{"formula": "cubic zinc hexafluorotitanate", "sg": "Fm-3m, No. 225", "case": "+1.5% biaxial strain in the (001) plane", "xc": "DFT-r2SCAN", "computed band gap [eV]": 4.74}
{"formula": "zinc oxide (0001) with a calcium disilicide overlayer", "xc": "r²SCAN with HSE06 band edges", "remark": "this method failed its lab check", "electron barrier [eV]": -1.09, "hole barrier [eV]": 3.59}
{"formula": "Rb2Li2ThS4", "sg": "C2/m", "xc": "DFT-r2SCAN", "r2SCAN gap without the coupling [eV]": 2.98}
{"formula": "tetragonal NbV2Pt9", "sg": "P4/mmm, No. 123", "xc": "DFT-r2SCAN", "states at the Fermi level per eV per atom of its element (Nb 4d)": 0.41, "states at the Fermi level per eV per atom of its element (V 3d)": 1.07, "states at the Fermi level per eV per atom of its element (Pt 5d)": 0.40}
{"formula": "tetragonal Sc3Ru2", "sg": "I4/mmm, No. 139", "xc": "DFT-r2SCAN", "nearest neighbours (Sc–Ru) [Å]": 2.69}
{"formula": "orthorhombic Zr2NiAs", "sg": "Amm2, No. 38", "xc": "DFT-r2SCAN", "plasma frequency [eV]": 3.20, "rms Fermi velocity [×10⁵ m/s]": 3.09, "resistivity times mean free path [×10⁻¹⁶ Ω m²]": 15.2, "lowest plasma frequency [eV]": 2.55, "highest plasma frequency [eV]": 3.90, "resistivity times mean free path along best axis [×10⁻¹⁶ Ω m²]": 9.98}
{"formula": "tetragonal Ba2Sb", "sg": "I4/mmm, No. 139", "xc": "r²SCAN+rVV10", "colour CIELAB (L*)": 66, "colour CIELAB (a*)": -2, "colour CIELAB (b*)": 0.00, "colour CIELAB (C*)": 2}
{"formula": "rhombohedral Rb2KAu3Bi2", "sg": "R-3m, No. 166", "xc": "r²SCAN+rVV10 shifted to the HSE06 gap", "refractive index at long wavelengths": 3.25, "electronic permittivity": 10.5, "refractive index at 589 nm": 4.76, "birefringence at long wavelengths": 0.204, "birefringence at 589 nm": 0.193, "onset of direct absorption at 1 per μm [eV]": 1.67}